Calculated properties

## tetragonal Ti3WZn2 (P4/mmm, no. 123), Hg substituting for Zn, 1 out of 8
HSEsol results
density of states within about 0.4 eV of the Fermi energy: 0.568 states/eV per atom

## MgZn2BeTe4 (I-42m)
r2SCAN+rVV10 results
calculated band gap: 2.29 eV

## trigonal Rb3KAg2H6 (P-3m1, no. 164)
r2SCAN results
average net Bader charge per Rb atom: 0.80 e
average net Bader charge per K atom: 0.79 e
average net Bader charge per Ag atom: -0.05 e
average net Bader charge per H atom: -0.52 e

## monoclinic C19H17ClO (P21, no. 4)
r2SCAN+rVV10 results
average electron effective mass: 22.00 m₀

## rhombohedral ZrNb3C4 (R-3m, no. 166)
r2SCAN results
ħω_p: 5.6 eV
rms electron speed at EF: 0.65 ×10⁶ m/s
ħω_ln: 26 meV
λ-weighted rms phonon frequency √⟨ω²⟩: 39 meV
Eliashberg function moment 2∫ω α²F(ω) dω: 1400 meV²
phonon energy at 50% of the integrated e-ph coupling strength λ: 22 meV

## monoclinic C16H24Br4CuN2 (C2, no. 5)
TPSSh results
net magnetic moment μ: 0.02 μB per atom

## Rb2U3O8(TeO3)2 (P-1), holes
r2SCAN with spin–orbit coupling results
maximum power factor per unit relaxation time (PF/τ) at 300 K: 5.5 ×10¹⁰ W/(m K² s)
maximum power factor per unit relaxation time (PF/τ) at 600 K: 6.7 ×10¹⁰ W/(m K² s)
maximum power factor per unit relaxation time (PF/τ) at 900 K: 6.1 ×10¹⁰ W/(m K² s)

## hexagonal SrCuAs(0001) on a β-BiF3(100) substrate
r2SCAN+rVV10 results
ideal work of separation: 2.33 J m-2
shortest interatomic distance across the interface: 2.21 Å
potential step due to the interface dipole: -3.23 eV

## tetragonal Sc3Zr (P4/mmm, no. 123), (1 1 0) surface, 9.0 Å slab
HSEsol results
calculated band gap: 0.00 eV

## cubic Ba2ZrNbO6 (Fm-3m, no. 225)
SevenNet-0 (machine-learned potential) results
cell volume per atom: 14.9 Å³/atom

## hexagonal K3Sb7O9S3 (P63, no. 173)
r2SCAN with spin–orbit coupling results
valence-band spin splitting Δv: 5 meV
energy separation of the spin-split conduction bands: 50 meV

## monoclinic K2Te2O5 (P21/c, no. 14)
r2SCAN results
highest phonon frequency ω_max: 787 cm-1
frequency of the highest longitudinal optical (LO) mode at the Γ point: 787 cm-1
average phonon frequency: 282 cm-1
ΘD from the first moment of the phonon DOS: 540 K
largest phonon band gap: 124 cm-1
zero-point vibrational energy: 52.4 meV/atom